DFT results

Ag2Nb3O7F3 in Cc | r2SCAN+rVV10 | magnetic moment: 0.00 μB per formula unit
monoclinic KHoW2O8 | HSE (remark: 4f moments left out) | magnetic moment: 0.00 μB per formula unit
FeNbTe2 in P3m1 | r2SCAN+rVV10 | net magnetic moment: 0.00 μB/formula unit
Na2PdAs2 in Cmcm | r2SCAN+rVV10 | total magnetization per formula unit: 0.00 μ_B
RbYTe2 in P63/mmc | r²SCAN | net magnetic moment: 0.00 μB per formula unit
MnIr8 in I4/mmm | r2SCAN+rVV10 | magnetic moment: 1.26 μB/formula unit
FeO2 in Ima2 | r2SCAN+U (remark: the magnetic order is undecided) | total magnetization per formula unit: 0.00 μ_B
Cu2BeSiTe4 in I-42m | HSE | net magnetic moment: 0.00 μB/formula unit
Zr5Sn3Si in P63/mcm | r²SCAN | net magnetic moment: 0.00 μB per formula unit
Ba2ZnTeO6 in C2/m | r²SCAN | magnetic moment per formula unit: 0.00 μB
CsPt2Si in R-3m | GGA-PBE | total magnetic moment: 0.00 μB per formula unit
C12H12CoN10O10S2 in P-1 | r2SCAN+rVV10 | magnetic moment: 3.00 μB/formula unit